{"formula": "hexagonal intermetallic TiBe3", "sg": "P63/mmc", "xc": "DFT (r2SCAN)", "density ρ [g/cc]": 3.01, "formation energy ΔEcp relative to the most competing phases [meV/atom]": 106, "cohesive energy Ec [eV atom⁻¹]": 4.15, "Fermi-level density of states [per eV per atom]": 0.47, "measured": "TiBe3 (R-3m): density = 3.008 g/cm³ (X-ray density)"}
{"formula": "rhombohedral sodium lead bismuth oxide (NaPb2BiO6)", "sg": "R3", "xc": "DFT (r2SCAN)", "density ρ [g/cc]": 8.51, "formation energy ΔEcp relative to the most competing phases [meV/atom]": 30, "cohesive energy Ec [eV atom⁻¹]": 3.79}
{"formula": "monoclinic Y3O4HSe", "sg": "C2", "xc": "optB86b-vdW", "density ρ [g/cc]": 5.16, "formation energy ΔEcp relative to the most competing phases [meV/atom]": 22}
{"formula": "monoclinic Au2TeS", "sg": "Cm", "xc": "DFT (r2SCAN)", "density ρ [g/cc]": 8.87, "formation energy ΔEcp relative to the most competing phases [meV/atom]": 19, "cohesive energy Ec [eV atom⁻¹]": 3.12}
{"formula": "melt-quenched amorphous silicon magnesium oxynitride (Si0.64Mg0.36O1.362N0.186)", "xc": "a learned potential", "density ρ [g/cc]": 2.595, "total atomic number density [atoms/nm³]": 77.872, "mean coordination of the cations": 4.275}
{"formula": "trigonal potassium gallium bismuth hydride (KGaBiH)", "sg": "P3m1", "xc": "DFT (r2SCAN)", "density ρ [g/cc]": 5.097, "average nearest-neighbor distance ⟨dNN⟩ [Å]": 2.178, "a [Å]": 4.467, "unit-cell parameter c [Å]": 6.011}
{"formula": "orthorhombic SnZn3S2Se2", "sg": "Cmmm", "xc": "DFT (r2SCAN)", "density ρ [g/cc]": 5.729, "average nearest-neighbor distance ⟨dNN⟩ [Å]": 2.608, "a [Å]": 7.679, "b-axis lattice constant [Å]": 10.57, "unit-cell parameter c [Å]": 3.833, "Zn-site bond length averaged over the 6 nearest neighbours [Å]": 2.655}
{"formula": "trigonal intermetallic Lu2CuGa3", "sg": "P3m1", "xc": "DFT (r2SCAN)", "density ρ [g/cc]": 9.30, "formation energy ΔEcp relative to the most competing phases [meV/atom]": -14, "cohesive energy Ec [eV atom⁻¹]": 4.14, "Fermi-level density of states [per eV per atom]": 0.17}
{"formula": "monoclinic Ge2SeS", "sg": "P21/m", "xc": "r2SCAN+D4", "density ρ [g/cc]": 4.70, "formation energy ΔEcp relative to the most competing phases [meV/atom]": 23}
{"formula": "tetragonal AlBeZnPN4", "sg": "I-4", "xc": "DFT (r2SCAN)", "density ρ [g/cc]": 4.19, "formation energy ΔEcp relative to the most competing phases [meV/atom]": 16, "cohesive energy Ec [eV atom⁻¹]": 4.98}
{"formula": "monoclinic BiAs7S12", "sg": "Pm", "xc": "r2SCAN+D3(BJ)", "density ρ [g/cc]": 4.147, "average nearest-neighbor distance ⟨dNN⟩ [Å]": 2.315, "a [Å]": 11.00, "b-axis lattice constant [Å]": 3.586, "unit-cell parameter c [Å]": 11.35, "lattice parameter β (conventional cell) [°]": 90.85}
{"formula": "monoclinic magnesium mercury chloride (MgHg2Cl6)", "sg": "C2/m", "xc": "r2SCAN+D3(BJ)", "density ρ [g/cc]": 4.777, "average nearest-neighbor distance ⟨dNN⟩ [Å]": 2.581, "a [Å]": 16.15, "b-axis lattice constant [Å]": 3.787, "unit-cell parameter c [Å]": 7.348, "lattice parameter β (conventional cell) [°]": 99.17}